{"compound": "Ti2Fe3As2", "space_group": "No. 160", "method": "DFT (r2SCAN)", "shear modulus [GPa]": 114, "Young's modulus [GPa]": 289, "Poisson ratio": 0.27, "density [g/cm³]": 7.63, "hydrostatic bulk modulus [GPa]": 206, "universal anisotropy index": 0.02}
{"compound": "ZrO2(110) [Fm-3m] (distorted by relaxation) on an IrO2(100) [P42/mnm] substrate", "method": "r²SCAN+rVV10", "remark": "this method missed its lab check", "electronic permittivity of the film along the normal": 5.31}
{"compound": "CsNaTe", "space_group": "No. 129", "system": "conduction-band electrons", "method": "HSE06 with spin–orbit coupling", "Seebeck coefficient at 300 K (doping 1e+18 per cm³) [μV/K]": -313, "Seebeck coefficient at 300 K (doping 1e+19 per cm³) [μV/K]": -132, "Seebeck coefficient at 300 K (doping 1e+20 per cm³) [μV/K]": -32}
{"compound": "Zn4InGaO7", "space_group": "No. 194", "method": "BEEF-vdW", "computed band gap [eV]": 1.06, "expt.": "Zn4InGaO7 (amorphous): optical gap 2.85 eV (298 K, nominal target composition, film Zn content differs, Tauc plot)"}
{"compound": "Mn4Co4SbAs3", "space_group": "No. 215", "method": "DFT (r2SCAN)", "shear modulus [GPa]": 65, "Young's modulus [GPa]": 163}
{"compound": "CsCuPuTe3", "space_group": "Cmcm", "method": "r²SCAN+rVV10", "electron effective mass [electron masses]": 7.40}
{"compound": "BaCuSi2P3", "space_group": "No. 11", "system": "arsenic replacing phosphorus (As_P), site 4f at 0.38 0.55 0.25, in the growth that favours it most", "method": "r²SCAN with HSE06 band edges", "formation energy with Fermi level in mid gap [eV]": 0.08}
{"compound": "BeTe(100) [F-43m] on a ZnSiAs2(100) [I-42d] substrate, fit 4", "method": "r²SCAN+rVV10", "work of separation [J/m²]": 2.48, "shortest distance across [Å]": 2.22}
{"compound": "HoYGeI2", "space_group": "P3m1", "method": "r²SCAN+rVV10 shifted to the HSE06 gap", "refractive index at long wavelengths": 3.29, "electronic permittivity": 10.8, "refractive index at 589 nm": 2.75, "birefringence at long wavelengths": 0.751, "birefringence at 589 nm": 0.579, "onset of direct absorption at 1 per μm [eV]": 0.96}
{"compound": "CsWBr6", "space_group": "No. 160", "method": "r²SCAN+U+rVV10", "Curie temperature [K]": 12, "mean field temperature [K]": 16, "Curie Weiss temperature [K]": 16, "magnon bandwidth [meV]": 13, "spin wave stiffness [meV Å²]": 69, "exchange stiffness [pJ/m]": 0.09}
{"compound": "WMoIrAg", "space_group": "No. 25", "method": "DFT (r2SCAN)", "lattice constant a [Å]": 2.756, "lattice constant b [Å]": 4.499, "lattice constant c [Å]": 10.01, "density [g/cm³]": 15.51, "mean distance to the nearest neighbour [Å]": 2.715, "shortest distance between two atoms [Å]": 2.693}
{"compound": "ZrSnS4", "space_group": "No. 11", "system": "2D slab, 1 layer", "method": "r²SCAN+D3(BJ)", "formation energy [eV per atom]": -1.14}
{"compound": "Mn3Ga4", "space_group": "No. 166", "system": "neutral gallium vacancy (V_Ga) (11-fold site), 28-atom cell, Ga-rich", "method": "optPBE-vdW", "remark": "doubtful: it includes the strain energy of another functional's geometry", "formation energy [eV]": 1.52}
{"compound": "TaFeGe", "space_group": "No. 62", "method": "DFT (r2SCAN)", "magnetic moment [μB per atom]": 0.00}
{"compound": "YNb2N4", "space_group": "No. 63", "method": "DFT (r2SCAN)", "field gradient Vzz (Y) [×10²¹ V/m²]": 8.26, "field gradient's asymmetry (Y)": 0.46, "field gradient Vzz (Nb) [×10²¹ V/m²]": -5.60, "field gradient's asymmetry (Nb)": 0.05, "quadrupole coupling size (Nb) [MHz]": 43.3, "highest NQR line (Nb) [MHz]": 7.21}
{"compound": "Zn3In2O6", "space_group": "No. 1", "method": "r²SCAN shifted to the HSE06 gap", "refractive index at 589 nm (perpendicular to the ab plane)": 2.04, "refractive index at 589 nm (at 10° from a)": 2.08, "refractive index at 589 nm (at 10° from b)": 2.08}
{"compound": "Y3NiIn3Ge2", "space_group": "No. 189", "method": "DFT (r2SCAN)", "field gradient Vzz (Y) [×10²¹ V/m²]": -0.89, "field gradient's asymmetry (Y)": 0.64, "field gradient Vzz (Ni) [×10²¹ V/m²]": 0.80, "field gradient's asymmetry (Ni)": 0.25, "quadrupole coupling size (Ni) [MHz]": 3.13, "highest NQR line (Ni) [MHz]": 1.58}
{"compound": "ZrRhSb", "space_group": "F-43m", "method": "DFT (r2SCAN)", "energy above hull [meV/atom]": 0.0, "cohesive energy [eV/atom]": 5.70, "density [g/cm³]": 8.41, "formation energy with spin-orbit coupling [eV/atom]": -1.134}
{"compound": "Lu2Ge2O7", "space_group": "P-1", "system": "Lu vacancy, site 2i at 0.23 0.45 0.24, in the growth that favours it most", "method": "r²SCAN with HSE06 band edges", "remark": "further charges may be stable", "formation energy with Fermi level in mid gap [eV]": 2.54}
{"compound": "WInOI4", "space_group": "No. 12", "method": "r²SCAN+rVV10", "formation energy [eV per atom]": -0.90}
{"compound": "Na3Tl2NbSe6", "space_group": "C2/m", "method": "r²SCAN+rVV10", "wavelength (dip in reflectance) [nm]": 400, "reflectance (dip in reflectance) [%]": 18}
{"compound": "U2Co3Al", "space_group": "No. 166", "method": "DFT (r2SCAN)", "magnetic moment [μB per atom]": 0.50}
{"compound": "CoMoTeO6", "space_group": "No. 18", "method": "r²SCAN+U+rVV10", "remark": "without LO-TO splitting", "highest zone-center phonon [cm⁻¹]": 973}
{"compound": "(111) B2 HfRh surface", "system": "a half layer of Rh termination above Hf", "method": "DFT (r2SCAN)", "surface energy [J/m²]": 1.91}
{"compound": "Y14ScMg", "space_group": "No. 38", "method": "DFT (r2SCAN)", "magnetic moment [μB per atom]": 0.00}
{"compound": "Ca2ZnO3", "space_group": "Cmc21", "system": "Li on Ca's site", "method": "r²SCAN with HSE06 band edges", "remark": "further charges may be stable", "transition level above valence band (0/-1) [eV]": 1.12, "transition level below conduction band (0/-1) [eV]": 2.94}
{"compound": "Sr3Mn2NbO9", "space_group": "No. 164", "method": "r²SCAN+U", "energy above hull [meV/atom]": 0.0, "density [g/cm³]": 5.64}
{"compound": "TaCo2B2", "space_group": "No. 139", "method": "revTPSS", "density of states within about 0.2 eV of the Fermi level [states/eV per atom]": 0.544}
{"compound": "CaSnO3(01-12) [R-3] on a Ba4Ta2O9(0001) [P63/m] substrate", "method": "r²SCAN+rVV10", "work of separation [J/m²]": 1.03, "shortest distance across [Å]": 2.30, "interface dipole [eV]": 1.99}
{"compound": "Hf3MoAl8", "space_group": "R3m", "method": "DFT (r2SCAN)", "plasma frequency [eV]": 3.17, "rms Fermi velocity [×10⁵ m/s]": 4.16, "resistivity times mean free path [×10⁻¹⁶ Ω m²]": 21.8, "lowest plasma frequency [eV]": 3.09, "highest plasma frequency [eV]": 3.33, "resistivity times mean free path along best axis [×10⁻¹⁶ Ω m²]": 20.6}
{"compound": "Sn7F16", "space_group": "C2/c", "method": "r²SCAN+rVV10", "computed band gap [eV]": 3.58}
{"compound": "Sr2TiPd3As4", "space_group": "P-4m2", "method": "DFT (r2SCAN)", "largest spin moment within a sphere [μB]": 0.31}